## Ga5H9 (I4mm), at 2 GPa
DFT (LDA) results
median optical excitation energy: 3.504 eV